First-principles data

sodium hexafluoroindate (Na$_3$InF$_6$) in Fm$\bar{3}$m, #225 by DFT (r2SCAN) → cell volume V (40 atoms) 593.4 Å³, volume per atom 14.84 Å³